{"compound": "Ba2MnNbO6", "space_group": "Pnma", "method": "r2SCAN+U", "a-axis hole effective mass [mₑ]": 0.98, "hole effective mass along the c axis [mₑ]": 1.2, "hole effective mass along [010] [mₑ]": 1.5}
{"compound": "Ni2IrGe", "space_group": "P4/mmm", "method": "r2SCAN + spin-orbit coupling", "m_orb(Ir) for M ∥ c [μ_B]": 0.011, "m_L(Ir) with spins along the a direction [μ_B]": 0.025}
{"compound": "NaAg3O2", "space_group": "Ibam", "method": "r²SCAN", "electron density-of-states effective mass [mₑ]": 1.1, "effective density of states at the conduction band edge at 300 K [cm^-3]": 2.9e+19, "E_CB2 − E_CB1 [eV]": 1.14, "hole effective mass [mₑ]": 1.1, "m_h* (DOS) [mₑ]": 1.4, "effective density of states in the valence band at 300 K [cm^-3]": 4.1e+19}
{"compound": "Co3Ni", "space_group": "P63/mmc", "system": "H_i^{×} center, 24-atom cell", "method": "vdW-DF2", "density of states N(E) averaged over approximately E_F ± 0.4 eV [states/eV per atom]": 0.894, "degree of spin polarisation around E_F [%]": -54.19, "net spin magnetization integrated over the cell [μ_B]": 31.86, "largest local magnetic moment (spin contribution) [μ_B]": 1.617}
{"compound": "Cs2ZnS2", "space_group": "Ibam", "method": "r2SCAN+rVV10", "formation enthalpy [eV/atom]": -1.29}
{"compound": "Sr4Pt3Cu", "space_group": "Pmm2", "method": "r²SCAN", "ρ × λ (worst axis) [×10⁻¹⁶ Ω m²]": 44.5}
{"compound": "ZrPtIn", "space_group": "P63/mmc", "method": "r²SCAN", "bulk resistivity × MFP, c direction [10⁻¹⁶ Ω m²]": 9.600}
{"compound": "KCo(HCO2)3", "space_group": "C2/c", "method": "r2SCAN+U", "m_e* along [101] [mₑ]": 3.9}